Computed values

When C2H7N4NaO2 (space group Pnma) is calculated with r²SCAN+rVV10, the C 2p electron count per atom (filled states) is 2.8, the centre of gravity of the occupied C 2p states with respect to the top of the valence band is -3.91 eV, the O 2p electron count per atom (filled states) is 5.1, the centre of gravity of the occupied O 2p states with respect to the top of the valence band is -3.10 eV, the N 2p electron count per atom (filled states) is 3.3 and the centre of gravity of the occupied N 2p states with respect to the top of the valence band is -2.81 eV.

When hexagonal intermetallic SmNiZn (space group No. 189) is calculated with r2SCAN meta-GGA, the real relative permittivity (n² − k²) at 633 nm is -3.0 and the dielectric loss factor ε″ at 633 nm wavelength is 19.

When tetragonal strontium lead chloride (SrPbCl4) (space group No. 141) is calculated with r²SCAN+rVV10, the electron mass m* in the basal (ab) plane is 0.63 mₑ.

When rhombohedral SrZnO2 (strontium zinc oxide) (space group No. 166) (P = 12 GPa) is calculated with PET-OMAD-S (machine-learned potential) (remark: without LO-TO splitting), the maximum zone-center phonon frequency (no LO-TO splitting) is 830 cm-1.

We ran r2SCAN meta-GGA on monoclinic intermetallic Ni5Rh4Zn (space group No. 12) and found that its resistivity–mean free path product along the worst axis is 13.0 ×10⁻¹⁶ Ω m² and its transport spin polarization is 48 %.

We ran HSE06 hybrid DFT on wurtzite zinc telluride (space group No. 186) (under biaxial strain of +3% in the (11-20) plane) and found that its lattice strain Δd/d0 of the (11-20) planes is -1.877 %.

We ran HSE06 hybrid DFT on monoclinic magnesium zinc selenide (Mg4ZnSe5) (space group No. 4) and found that its calculated Eg^dir is 3.46 eV.

We ran r2SCAN meta-GGA on Li3MnAl2NbO7 (space group Pc) and found that its site magnetic moment (max.) is 3.55 μB, its saturation magnetisation μ_0M_s is 0.00 T and its lowest energy among non-FM spin configurations, referenced to FM is -541 meV per magnetic atom.

When orthorhombic La4Sb3O4 (space group No. 38) is calculated with r2SCAN meta-GGA, the real relative permittivity (n² − k²) at 633 nm is 8.6 and the dielectric loss factor ε″ at 633 nm wavelength is 2.8.

When Ba0.5Pb0.5ZrO3/Sr0.5Pb0.5HfO3 on Sr0.5Pb0.5HfO3(001) is calculated with a dielectric-dependent hybrid+SOC, the VBM of Ba0.5Pb0.5ZrO3 relative to Sr0.5Pb0.5HfO3 is -0.190 eV, the calculated energy gap of Ba0.5Pb0.5ZrO3 is 4.21 eV and the calculated energy gap of Sr0.5Pb0.5HfO3 is 4.27 eV.

We ran DFT (PBEsol) on In2Ga3P2Sb3 (space group Cm) and found that its bulk modulus K is 56 GPa.

When orthorhombic Ba5I2O12 (space group No. 62) is calculated with r2SCAN meta-GGA, the Ba 5p electron count per atom (filled states) is 5.9, the centre of gravity of the occupied Ba 5p states with respect to the top of the valence band is -10.59 eV, the I 5p electron count per atom (filled states) is 1.4, the centre of gravity of the occupied I 5p states with respect to the top of the valence band is -5.50 eV, the O 2p electron count per atom (filled states) is 5.2 and the centre of gravity of the occupied O 2p states with respect to the top of the valence band is -1.89 eV.

We ran RPBE on trigonal magnesium tungsten molybdenum oxide (Mg4W3Mo3O16) (space group No. 156) (compare: mixture) and found that its V0 (RPBE) is 11.58 Å³ per atom and its RPBE formation energy is -2.053 eV atom⁻¹.

We ran r²SCAN+rVV10 on NiAlF6 (space group C2/m) and found that its lowest zone-centre optic mode frequency (negative when imaginary) is 137.3 cm-1.

We ran HSE06 hybrid DFT on c-sodium tetraselenophosphate and found that its calculated bandgap energy is 2.09 eV.

We ran DD-RSH-CAM on wurtzite-derived Zn2PN3 (uniaxial strain ∥ [100]: -1%) and found that its calculated smallest valence-to-conduction band gap at the same k-point is 5.803 eV.

When Ga3Al2P2Sb3 (space group R3m) (+0.5% biaxial strain in the (0001) plane) is calculated with HSE06 hybrid DFT, the lattice parameter a is 4.170 angstrom, the unit-cell parameter c is 50.92 angstrom, the ρ is 4.486 g cm⁻³, the mean nearest-neighbour distance is 2.489 angstrom, the minimum distance from P to its nearest neighbors is 2.378 angstrom and the d_max from P to its first coordination shell is 2.497 angstrom.

When hexagonal SnSSe (space group No. 186) (under biaxial strain of +2% in the (0001) plane) is calculated with r²SCAN+D3(BJ), the lowest zone-centre optic mode frequency (negative when imaginary) is 24.51 cm-1.

We ran r2SCAN meta-GGA on trigonal yttrium zirconium iridium oxide (YZrIrO6) (space group No. 163) and found that its E above hull is 103 meV atom⁻¹, its E_coh is 6.34 eV atom⁻¹, its ρ is 6.62 g cm⁻³ and its E_form (SOC) is -2.578 eV atom⁻¹.

We ran r²SCAN with HSE06 band edges on Zr on La's site in LaCuOSe (space group P4/nmm) (in the growth that favours it most) (remark: further charges may be stable) and found that its defect formation energy E^f for a mid-gap Fermi level is 1.48 eV.

We ran r²SCAN+SOC on monoclinic intermetallic Au3Cu7 (space group No. 12) and found that its near-Fermi-level density of states (DOS, window half-width ≈ 0.2 eV) is 0.277 states/eV per atom.

When orthorhombic NaSr3Sb2H (space group No. 71) is calculated with r²SCAN+rVV10, the E above hull is 0.0 meV atom⁻¹, the E_coh is 3.19 eV atom⁻¹, the ρ is 4.30 g cm⁻³ and the E_form (SOC) is -1.067 eV atom⁻¹.

We ran r2SCAN meta-GGA on Bi 4f core-level photoemission in rhombohedral Bi3SbTe6 (space group No. 166) (reference: bismuth, in space group 166) and found that its BE relative to the VBM is 157.62 eV, its binding energy shift ΔEB is 0.62 eV, its initial-state contribution to the binding energy shift is 0.53 eV and its core-hole screening contribution to the binding energy shift is 0.09 eV.

We ran DFT (PBEsol) on hexagonal intermetallic Ca3ZnAl3Sn2 (space group No. 189) and found that its cell volume per atom is 22.6 Å³ per atom.